DFT results

84.4ZrO2·15.6La2O3 glass
functional: r²SCAN+rVV10
remark: a learned potential made the glass
gravimetric density: 5.693 g/cm^3
modulus of elasticity in tension: 115.869 GPa
mean number of nearest neighbours around a cation: 6.577
average bond length: 2.244 Å
ΔEf: -3.700 eV per atom

monoclinic Zr8O2N3 in C2/m
functional: HSE06
volumetric mass density: 7.01 g/cm^3
energy relative to competing phases: 58 meV per atom

rhombohedral KNaSn2Cl6 in R3
functional: r²SCAN+rVV10
volumetric mass density: 2.84 g/cm^3
energy relative to competing phases: 50 meV per atom
cohesive energy: 3.28 eV per atom

orthorhombic TiV2Sn in Ama2
functional: r2SCAN
volumetric mass density: 6.73 g/cm^3

(GeO2)0.87(SiO2)0.13 glass
functional: r²SCAN+rVV10
remark: a learned potential made the glass
gravimetric density: 3.403 g/cm^3
modulus of elasticity in tension: 43.779 GPa
mean number of nearest neighbours around a cation: 4.005
average bond length: 1.735 Å
ΔEf: -1.873 eV per atom

50HfO2·50PbO glass
functional: r²SCAN+rVV10
remark: a learned potential made the glass
gravimetric density: 8.740 g/cm^3
modulus of elasticity in tension: 58.453 GPa
mean number of nearest neighbours around a cation: 5.317
average bond length: 2.237 Å
ΔEf: -2.699 eV per atom

ScVSi in Pmmn
functional: r²SCAN+rVV10
volumetric mass density: 4.18 g/cm^3
energy relative to competing phases: 5 meV per atom
cohesive energy: 5.35 eV per atom
DOS(EF): 0.51 per eV per atom

orthorhombic Hf9PdZn3Pb in Amm2
functional: r²SCAN+rVV10
volumetric mass density: 12.46 g/cm^3
energy relative to competing phases: 31 meV per atom
cohesive energy: 5.45 eV per atom
DOS(EF): 0.63 per eV per atom

monoclinic Sr3La2As4 in P21
functional: r2SCAN
volumetric mass density: 5.13 g/cm^3
energy relative to competing phases: 58 meV per atom
cohesive energy: 4.26 eV per atom

tetragonal Ti2AgGa4Al in P4/mmm
functional: r2SCAN
volumetric mass density: 6.78 g/cm^3
cohesive energy: 3.73 eV per atom
DOS(EF): 0.37 per eV per atom

tetragonal Fe2IrBe in P42/mmc
functional: r2SCAN
volumetric mass density: 11.12 g/cm^3
energy relative to competing phases: 99 meV per atom
cohesive energy: 5.28 eV per atom
DOS(EF): 0.38 per eV per atom

tetragonal BaHBr (barium hydride bromide) in P4/nmm
functional: r²SCAN+rVV10
volumetric mass density: 4.85 g/cm^3
energy relative to competing phases: -50 meV per atom
cohesive energy: 3.71 eV per atom
experiment: density 4.73 g/cm³ (PbClF type, 298 K)

tetragonal CaTi2Au3 in P4/mmm
functional: PBEsol
volumetric mass density: 10.80 g/cm^3
average nearest-neighbor distance: 2.820 Å
lattice parameter along the a axis: 3.328 Å
unit cell dimension c: 10.09 Å
mean first-shell distance ⟨R⟩ for the Au site: 2.891 Å

tetragonal RuCu in P4/mmm
functional: PBEsol
volumetric mass density: 10.91 g/cm^3
average nearest-neighbor distance: 2.536 Å
lattice parameter along the a axis: 2.536 Å
unit cell dimension c: 3.897 Å
mean Cu-site bond distance (CN = 12): 2.611 Å

Nb2CS2 in R-3m
functional: r²SCAN+rVV10
volumetric mass density: 5.44 g/cm^3
energy relative to competing phases: 36 meV per atom
cohesive energy: 6.53 eV per atom
DOS(EF): 0.31 per eV per atom

MoNiIrSi2 in P21/m
functional: r2SCAN
volumetric mass density: 10.02 g/cm^3
energy relative to competing phases: 58 meV per atom
cohesive energy: 5.89 eV per atom
DOS(EF): 0.54 per eV per atom

tetragonal LiMgAs in P4/nmm
functional: r²SCAN+rVV10
volumetric mass density: 2.97 g/cm^3
cohesive energy: 3.03 eV per atom

amorphous Sb12Se88
functional: r²SCAN+rVV10
remark: a learned potential made the glass
gravimetric density: 4.498 g/cm^3
modulus of elasticity in tension: 12.0 GPa
average bond length: 2.460 Å
ΔEf: 0.0257 eV per atom

orthorhombic NiScF7 in Imma
functional: r2SCAN
volumetric mass density: 3.27 g/cm^3
energy relative to competing phases: 20 meV per atom
cohesive energy: 4.37 eV per atom

amorphous Si80La20 oxynitride with 21% N
functional: r²SCAN+rVV10
remark: a learned potential made the glass
gravimetric density: 3.395 g/cm^3
modulus of elasticity in tension: 92.393 GPa
mean number of nearest neighbours around a cation: 4.532
average bond length: 1.909 Å
ΔEf: -2.678 eV per atom

monoclinic Zr2AlSb2 in P21
functional: r²SCAN+rVV10
volumetric mass density: 6.78 g/cm^3
energy relative to competing phases: 175 meV per atom
cohesive energy: 4.81 eV per atom
DOS(EF): 0.48 per eV per atom

rhombohedral Mn3GaVSe8 in R3m
functional: r2SCAN
volumetric mass density: 5.25 g/cm^3

amorphous Si72Ca17Y11 oxynitride with 33% N
functional: r²SCAN+rVV10
remark: a learned potential made the glass
specific mass: 2.99 g/cm^3

MnCo3 in P4/mmm
functional: r2SCAN
volumetric mass density: 8.30 g/cm^3
energy relative to competing phases: 8 meV per atom
cohesive energy: 4.46 eV per atom
DOS(EF): 0.69 per eV per atom